DFT results

- tetragonal CaIr₂GaGe (calcium iridium gallium germanide) (P4/nmm, tetragonal), (001) surface plane: r²SCAN r2SCAN E_ads(N₂, molecular) -0.26 eV